K-Yb-Mg-Bi compound K$_2$YbMgBi$_2$ in No. 115 | r2SCAN+rVV10 | C$_v$(50 K): 84.0 J/(mol K) | C$_v$(100 K): 124.8 J/(mol K) | C$_v$(200 K): 142.2 J/(mol K) | C$_v$(298 K): 146.4 J/(mol K) | C$_v$(600 K): 148.8 J/(mol K) | C$_v$(1000 K): 149.4 J/(mol K)
Hf2TiPt9 in P4/mmm | r2SCAN | energy above the ground-state hull: 8 meV/atom | cohesive energy per atom: 6.78 eV per atom | D(E$_F$): 0.12 per eV per atom | unrenormalized Sommerfeld coefficient γ$_0$: 3.5 mJ/(mol K²) | crystallographic density D$_x$: 18.98 g/cm3 | formation energy per atom including spin-orbit coupling: -1.041 eV per atom
HfNbS$_2$Te$_2$ in No. 156 | PBEsol+DMFT | electronic specific-heat coefficient γ: 11.994 mJ/(mol K²)
Na$_2$PtF$_6$ (sodium platinum fluoride) in No. 150 | r2SCAN | C$_v$(50 K): 45.0 J/(mol K) | C$_v$(100 K): 99.9 J/(mol K) | C$_v$(200 K): 161.1 J/(mol K) | C$_v$(298 K): 188.1 J/(mol K) | C$_v$(600 K): 213.3 J/(mol K) | C$_v$(1000 K): 220.5 J/(mol K)
Co-Ag-Cu compound Co$_3$Ag$_4$Cu$_5$ in No. 156 | PBEsol+DMFT | electronic specific-heat coefficient γ: 82.55 mJ/(mol K²)
tetragonal CsAuI3 perovskite in I4/mmm | r2SCAN+rVV10 | C$_v$(50 K): 91.5 J/(mol K) | C$_v$(100 K): 112.5 J/(mol K) | C$_v$(200 K): 121.0 J/(mol K) | C$_v$(298 K): 123.0 J/(mol K) | C$_v$(600 K): 124.5 J/(mol K) | C$_v$(1000 K): 124.5 J/(mol K)
Pd-Au-In compound Pd$_6$Au$_2$In in No. 12 | r2SCAN | energy above the ground-state hull: 22 meV/atom | cohesive energy per atom: 4.02 eV per atom | D(E$_F$): 0.61 per eV per atom | unrenormalized Sommerfeld coefficient γ$_0$: 12.87 mJ/(mol K²) | crystallographic density D$_x$: 13.27 g/cm3 | formation energy per atom including spin-orbit coupling: -0.261 eV per atom
TaMoO$_5$ (tantalum molybdenum oxide) in No. 51 | PBEsol+DMFT | electronic specific-heat coefficient γ: 8.316 mJ/(mol K²)